Computed values

In2Se3-oct on GeI2
functional: r2SCAN+rVV10
interfacial binding energy (Eb): 11.35 meV Å⁻²
vertical distance between the layers: 3.629 Å
interfacial dipole: 0.137 eV

Sb2Te3 on MgPSe3
functional: r2SCAN+rVV10
interfacial binding energy (Eb): 12.82 meV Å⁻²
vertical distance between the layers: 3.665 Å
interfacial dipole: 0.047 eV

LaOCl/WSSe vdW heterojunction
functional: r2SCAN+rVV10
interfacial binding energy (Eb): 13.3 meV Å⁻²
vertical distance between the layers: 3.41 Å

PtSSe/Mo0.5W0.5S2 vdW heterojunction
functional: r2SCAN+rVV10
interfacial binding energy (Eb): 16.06 meV Å⁻²
vertical distance between the layers: 3.442 Å
interfacial dipole: -0.037 eV

PtSe2/arsenene vdW heterojunction
functional: r2SCAN+rVV10
interfacial binding energy (Eb): 13.58 meV Å⁻²
vertical distance between the layers: 3.532 Å
interfacial dipole: 0.139 eV

MgBr2/GaSe vdW heterojunction
functional: r2SCAN+rVV10
interfacial binding energy (Eb): 10.2 meV Å⁻²
vertical distance between the layers: 3.60 Å
interfacial dipole: -0.0638 eV

WSSe/antimonene vdW heterojunction
functional: r2SCAN+rVV10
interfacial binding energy (Eb): 13.7 meV Å⁻²
vertical distance between the layers: 3.73 Å
interfacial dipole: -0.0406 eV

Mo0.5W0.5Te2/HfSe2 vdW heterojunction
functional: r2SCAN+rVV10
interfacial binding energy (Eb): 15.5 meV Å⁻²
vertical distance between the layers: 3.67 Å
interfacial dipole: -0.131 eV